DFT results

crystal; space group; functional; remark; energy required to liberate one F2 molecule [eV per molecule]
BePbF6; P-1; r2SCAN; the crystal is unstable; 1.83